Calculated properties

## Hf4N5 (space group I4/m, No. 87), point defect Co_i
r2SCAN results
binding energy (BE) of one additional Co atom: -0.45 eV
V(host + one Co atom) − V(host): -1.0 Å3
change in total cell magnetisation on addition of one cobalt atom: 2.29 μB